Computed values

Hf2ZrIr2CuAl3 [Amm2] / DFT-r2SCAN (remark: metallic, and in good metals electrons carry most of the heat) / B/G 2.16 / compressional wave velocity 5.02 km s⁻¹ / shear wave velocity 2.69 km s⁻¹ / v$_{m}$ 3.00 km s⁻¹ / Debye temperature 349 K / minimum lattice thermal conductivity κ$_{min}$ 0.88 W/(m K)
Ag$_{2}$Pd(SO$_{4}$)$_{2}$ [P$\bar{1}$] / DFT-r2SCAN / B/G 5.09 / compressional wave velocity 3.34 km s⁻¹ / shear wave velocity 1.32 km s⁻¹ / v$_{m}$ 1.49 km s⁻¹ / Debye temperature 183 K / minimum lattice thermal conductivity κ$_{min}$ 0.57 W/(m K)
CaYMg$_{17}$ [R3m] / DFT-r2SCAN (remark: metallic, and in good metals electrons carry most of the heat) / B/G 1.40 / compressional wave velocity 6.21 km s⁻¹ / shear wave velocity 3.76 km s⁻¹ / v$_{m}$ 4.16 km s⁻¹ / Debye temperature 427 K / minimum lattice thermal conductivity κ$_{min}$ 0.91 W/(m K)
Sc$_{2}$Se$_{3}$ [C2/c] / DFT-r2SCAN / B/G 1.47 / compressional wave velocity 4.83 km s⁻¹ / shear wave velocity 2.88 km s⁻¹ / v$_{m}$ 3.19 km s⁻¹ / Debye temperature 329 K / minimum lattice thermal conductivity κ$_{min}$ 0.70 W/(m K)